First-principles data

## BaTm2CuO5 (Pnma)
r2SCAN+U results
remark: in its own antiferromagnetic order; 4f moments left out
net magnetic moment: 0.00 μB/formula unit

## Li2Ti4O9 (P-3c1)
HSE06 results
magnetic moment: 0.00 μB per formula unit

## CsCaInO3 (Cmcm)
r2SCAN results
total spin moment per formula unit: 0.00 μB

## Sr2RuNbO6 (I4/m)
PBEsol results
magnetic moment: 0.98 μB per formula unit

## FePdPb4 (I422)
PBEsol results
remark: another spin order may be lower
total spin moment per formula unit: 2.42 μB

## CoNi (R-3m)
PBEsol results
total spin moment: 2.22 μB per formula unit

## BaMg2(PO4)2 (R-3)
r2SCAN results
net magnetic moment: 0.00 μB/formula unit

## AgFe8Ga7Te8O48 (P312)
HSE06 results
remark: the magnetic order is undecided
net magnetic moment: 18.0 μB per formula unit

## GaO (Pnnm)
HSE06 results
total spin moment: 0.00 μB per formula unit

## Ag2MgSnS4 (I-4)
r2SCAN+rVV10 results
total magnetic moment: 0.00 μB/formula unit

## Cr3W2O10 (P42nm)
r2SCAN+U results
total magnetic moment: 0.00 μB/formula unit

## TbMnO4 (I41/amd)
r2SCAN+U results
remark: 4f moments left out
magnetic moment: 0.00 μB/formula unit

## PrZn3P3 (P63/mmc)
PBE results
remark: 4f moments left out
net magnetic moment: 0.00 μB per formula unit

## cubic double perovskite Ba2ZnWO6
r2SCAN results
magnetic moment: 0.00 μB per formula unit

## NbTiO4 (P4/mmm)
PBE+U results
remark: another spin order may be lower
magnetic moment per formula unit: 1.00 μB

## Cs2MnF6 (Fm-3m)
r2SCAN results
net moment: 3.00 μB/formula unit

## TiSiS (P4/nmm)
r2SCAN results
total magnetic moment per formula unit: 0.00 μB

## InS (P63/mmc)
rev-vdW-DF2 results
magnetic moment: 0.00 μB per formula unit

## LiCrGe2O6 (P21/c)
optB88-vdW results
remark: in its own antiferromagnetic order
magnetic moment: 0.00 μB per formula unit

## SrCaSi (Pnma)
r2SCAN results
magnetic moment per formula unit: 0.00 μB

## Au7InGa3Rh3O14 (R3)
r2SCAN results
net moment: 0.00 μB/formula unit

## Sc2HfN (C2/m)
r2SCAN results
remark: the magnetic order is undecided
net moment per formula unit: 0.59 μB

## TlCeI4 (C2/m)
r2SCAN+rVV10 results
total magnetic moment: 1.00 μB/formula unit

## UCu2As2 (P-3m1)
rVV10 results
remark: other calculations of this phase find no net moment
total magnetic moment: 2.0 μB per formula unit